Calculated properties

YBi$_2$MnO$_6$ (P1); r2SCAN+U; modulus of elasticity in shear 39.4 GPa; Young's modulus E 99.6 GPa; Poisson's ratio (μ) 0.26; theoretical density 7.52 g/cm^3; B 61.9 GPa; elastic anisotropy (universal index) 1.1
PbCl4 (C2/c); r2SCAN+rVV10; modulus of elasticity in shear 5.7 GPa; Young's modulus E 14.4 GPa; Poisson's ratio (μ) 0.25; theoretical density 3.93 g/cm^3; B 9.8 GPa; elastic anisotropy (universal index) 1.8
Zr$_4$Co$_4$Ge$_7$ (I4/mmm); PBEsol; modulus of elasticity in shear 106 GPa; Young's modulus E 264 GPa
CaCd$_2$Sb$_2$ (P-3m1); r2SCAN; modulus of elasticity in shear 23 GPa; Young's modulus E 58 GPa
Sc$_4$CoNi$_2$ (I4/mmm); r2SCAN; modulus of elasticity in shear 48 GPa; Young's modulus E 122 GPa
Zn4SeS3 (I-42m); r2SCAN; modulus of elasticity in shear 34 GPa; Young's modulus E 89 GPa
Ca$_2$PtIn$_3$ (P6$_3$/mmc); r2SCAN; modulus of elasticity in shear 39.5 GPa; Young's modulus E 99.0 GPa; Poisson's ratio (μ) 0.25; theoretical density 7.31 g/cm^3; B 66.9 GPa; elastic anisotropy (universal index) 0.16
chalcopyrite LiInTe2 (I-42d); r2SCAN+rVV10; modulus of elasticity in shear 11.6 GPa; Young's modulus E 30.5 GPa; Poisson's ratio (μ) 0.32; theoretical density 4.79 g/cm^3; B 27.6 GPa; elastic anisotropy (universal index) 0.96; vs lab value: density 4.87 g/cm³ (tetragonal)